First-principles data

## monoclinic Cu2 Ge1 Hg1 S3 Te1 [Cm, #8]
HSE06 results
unit cell volume (Z = 2): 354.8 Å³

## orthorhombic B2 C1 La1 [Pmma, #51]
r2SCAN results
unit cell volume (8 atoms): 103.8 Å³
volume per atom: 12.97 Å³

## monoclinic Br4 Mg1 Pb1 [P2/m, #10]
LDA results
unit cell volume (Z = 1): 168.2 Å³

## monoclinic Rh1 Ru5 Ta4 [C2/m, #12]
r2SCAN results
unit cell volume (Z = 2): 306.8 Å³

## monoclinic P1 Sb1 Sn1 Sr2 [Cm, #8]
HSE06 results
unit cell volume: 624.7 Å³
number of formula units Z: 4

## tetragonal Cd3 Pd1 [I4/mmm, #139]
rSCAN results
unit cell volume: 148.0 Å³
number of formula units Z: 2

## hexagonal Al3 Ga2 Ru1 Sc3 [P-62m, #189]
r2SCAN results
unit cell volume: 158.2 Å³
number of formula units Z: 1
volume per atom: 17.58 Å³

## trigonal C6 Fe1 N6 Sn2 [P-3, #147]
rev-vdW-DF2 results
unit cell volume (Z = 1): 233.0 Å³

## tetragonal Br5 Pb2 Rb1 [I4/mcm, #140]
PBE0 results
unit cell volume: 1102 Å³
number of atoms in the cell: 32

## CaFeSi2O6 [C2/c]
r2SCAN+D3 results
unit cell volume (Z = 4): 444.0 Å³
volume per atom: 11.10 Å³

## orthorhombic Au6 Cu2 In1 [Immm, #71]
SevenNet-l3i5 (machine-learned potential) results
remark: doubtful: it relaxed to a cell whose proportions differ from the given one's by over 8%
unit cell volume: 310.8 Å³
number of atoms in the cell: 18

## Cr3Co [Pm-3n]
r2SCAN results
remark: doubtful
unit cell volume (8 atoms): 89.49 Å³

## orthorhombic Ge2 Ni1 Pd1 [Pmn2_1, #31]
PBEsol results
unit cell volume (8 atoms): 116.5 Å³

## tetragonal sodium metaniobate (NaNbO3) [P4mm, #99]
SevenNet-l3i5 (machine-learned potential) results
unit cell volume (5 atoms): 65.60 Å³

## monoclinic Bi1 Cu1 Hf2 [P2_1/m, #11]
r2SCAN results
unit cell volume: 165.4 Å³
number of atoms in the cell: 8

## rhombohedral Al1 Au4 Ba1 Mg2 [R-3m, #166]
r2SCAN results
unit cell volume (hexagonal axes): 524.2 Å³
number of formula units Z: 3
volume per atom: 21.84 Å³